Simulation summary

| Compound | Symmetry | Case | Method | Result |
|---|---|---|---|---|
| sulvanite-type Cu3VTe4 | P-43m | - | r²SCAN+rVV10 | formation energy -0.28 eV per atom |
| Au3Si | #140 | at the lattice parameters of Ir3Si | DFT-PBEsol | resistivity at 300 K 16.3 μΩ cm |
| LaSn2Sb2 | Cmcm | - | r²SCAN+rVV10 | field gradient Vzz (La) 7.41 ×10²¹ V/m²; field gradient's asymmetry (La) 0.56; quadrupole coupling size (La) 36.9 MHz; highest NQR line (La) 7.65 MHz |
| Rh2O3 | #167 | - | DFT-r2SCAN | lowest optical vibration 200 cm⁻¹; width of negative permittivity between 770 and 1250 cm⁻¹ 0 cm⁻¹ |